r²SCAN gives La8Mg (I4/mmm) a single-crystal elastic constant C11 of 47.6 GPa, a single-crystal elastic constant C12 of 12.5 GPa, a single-crystal elastic constant C13 of 17.5 GPa, a single-crystal elastic constant C33 of 36.4 GPa, a single-crystal elastic constant C44 of 19.3 GPa and a single-crystal elastic constant C66 of 3.1 GPa.
r2SCAN+U and HSE06 predicts that MnHf(SO4)3 (R3c, #161) has a single-crystal elastic constant C11 of 89.9 GPa, a single-crystal elastic constant C12 of 38.8 GPa, a single-crystal elastic constant C13 of 75.2 GPa, a single-crystal elastic constant C33 of 110 GPa, a single-crystal elastic constant C44 of 50.8 GPa and a single-crystal elastic constant C14 of -14.9 GPa.